- tetragonal Ba2LiAg3In3Ge in P-4m2: r2SCAN volume of the unit cell 262.5 Å³, number of formula units Z 1, volume per atom 26.25 Å³
- trigonal sodium scandium tetrafluoride in P3: PBEsol volume of the unit cell 189.9 Å³, number of formula units Z 3
- Ti2Ru3PtAl2 in P4/mmm: optB88-vdW volume of the unit cell 115.7 Å³, number of formula units Z 1
- ZnMnO3 in R-3: r2SCAN volume of the unit cell (hexagonal axes, 30 atoms) 291.6 Å³
- orthorhombic SiCO4 in Cmmm: SevenNet-l3i5+D3(BJ) (machine-learned potential) (remark: doubtful: it relaxed to a cell whose proportions differ from the given one's by over 8%) volume of the unit cell 90.70 Å³, number of formula units Z 2
- tetragonal lithium zinc aluminum oxide LiZn2AlO4 in I-42m: OFR2 volume of the unit cell 174.1 Å³, number of atoms in the cell 16, volume per atom 10.88 Å³
- monoclinic In3Se2S in Cm: r2SCAN+D3(BJ) volume of the unit cell (Z = 4) 684.0 Å³
- tetragonal BaAuIn3 intermetallic in I4mm: r2SCAN-L volume of the unit cell 283.6 Å³, number of formula units Z 2, volume per atom 28.36 Å³
- orthorhombic CuZn intermetallic in Pmmn: HSE06 (remark: doubtful: it relaxed to a cell whose proportions differ from the given one's by over 8%) volume of the unit cell (4 atoms) 52.53 Å³
- delafossite YCuO2 in R-3m: optB88-vdW volume of the unit cell (hexagonal axes) 185.8 Å³, number of atoms in the cell 12, volume per atom 15.49 Å³
- cubic Si3Sb4 in I-43d: PET-MAD-S 1.6 (machine-learned potential) volume of the unit cell (Z = 4) 776.3 Å³
- rhombohedral K2H6SnO6 in R-3: PBE volume of the unit cell (hexagonal axes, Z = 3) 494.4 Å³
- trigonal Sr21Zn41Si3P40 in P3: LAK volume of the unit cell (105 atoms) 2229 Å³, volume per atom 21.23 Å³
- orthorhombic iridium gallium oxide IrGa2O6 in Pnnm: r2SCAN volume of the unit cell 194.3 Å³, number of atoms in the cell 18, volume per atom 10.79 Å³
- orthorhombic B2NP in Pmm2: PBE+D3(BJ) volume of the unit cell (Z = 2) 95.79 Å³
- cubic calcium hydride fluoride in F-43m: PBEsol volume of the unit cell 157.3 Å³, number of atoms in the cell 12
- orthorhombic gallium aluminum arsenide GaAlAs2 in Pmc2_1: PBEsol volume of the unit cell 182.0 Å³, number of atoms in the cell 8, volume per atom 22.75 Å³
- TiS in P63/mmc: HSE06 volume of the unit cell (Z = 2) 57.64 Å³
- orthorhombic potassium yttrium zirconium oxide KYZr2O6 in Amm2: r2SCAN volume of the unit cell (20 atoms) 282.6 Å³
- orthorhombic HfAgZn2 intermetallic in Immm: PET-OMat-S (machine-learned potential) volume of the unit cell 134.6 Å³, number of formula units Z 2
- tetragonal magnesium cadmium telluride MgCdTe2 in P-4m2: r2SCAN volume of the unit cell 138.0 Å³, number of atoms in the cell 4, volume per atom 34.50 Å³
- hexagonal ScCu2 intermetallic in P6/mmm: r2SCAN volume of the unit cell (Z = 1) 46.15 Å³
- tetragonal strontium hydride fluoride in P4/nmm: r2SCAN volume of the unit cell 98.64 Å³, number of formula units Z 2
- hexagonal TaAu5 intermetallic in P-62m: r2SCAN+SOC volume of the unit cell 103.1 Å³, number of atoms in the cell 6